Calculated properties

r2SCAN predicts that Li2MoTe3 (space group C2/m) has a unit cell volume (Z = 4) of 577.9 Å³.
r2SCAN gives tetragonal Cu4Pd5Mg (space group No. 123) a unit cell volume (Z = 1) of 136.4 Å³.
r2SCAN predicts that tetragonal In2Y4N (space group No. 139) has a unit cell volume (Z = 2) of 355.7 Å³.
r2SCAN+rVV10 predicts that trigonal V2CuS4 (space group No. 156) has a unit cell volume of 112.1 Å³ and a number of formula units Z of 1.